Computed values

With hybrid DFT (HSE06), we obtain for hexagonal ZnV₃C₂ (#194) a lowest optical phonon at the zone centre (negative if imaginary) of 74.63 cm⁻¹.
With DFT (r2SCAN), we obtain for rhombohedral ordered MgAl₀.₅In₁.₅O₄ (#166) a lowest optical phonon at the zone centre (negative if imaginary) of 88.99 cm⁻¹, a mean electronic relative permittivity of 3.504, a long-wavelength refractive index (mean over directions) of 1.872 and a birefringence (extraordinary less ordinary index) of -0.013.
Calculations on trigonal CdAgLaSb₂ (#156) (at p = 4 GPa) with DFT (PBEsol) yield a lowest optical phonon at the zone centre (negative if imaginary) of 47.64 cm⁻¹.
Calculations on tetragonal SnCo₂Ti (#123) (-1% equibiaxial strain in (001)) with DFT (PBEsol) yield a lowest optical phonon at the zone centre (negative if imaginary) of 140.2 cm⁻¹.
Calculations on trigonal ordered Cd₀.₆₂₅Hg₀.₃₇₅S (#156) (-3% equibiaxial strain in (0001)) with DFT (PBEsol) yield a lowest optical phonon at the zone centre (negative if imaginary) of 15.34 cm⁻¹.
With DFT (PBEsol), we obtain for rhombohedral B₇P₂As₃Sb₂ (#160) (+1.2% equibiaxial strain in (11-20)) a lowest optical phonon at the zone centre (negative if imaginary) of 63.24 cm⁻¹.
Calculations on cubic argon (Ar) (#223) (at p = 1.5 GPa) with rVV10 (remark: doubtful: two programs disagree under rVV10) yield a lowest optical phonon at the zone centre (negative if imaginary) of 35.02 cm⁻¹.
Calculations on monoclinic GaSbSeTe₂ (#12) (using the ScSbSeTe₂ cell parameters) with rVV10 yield a lowest optical phonon at the zone centre (negative if imaginary) of 18.71 cm⁻¹.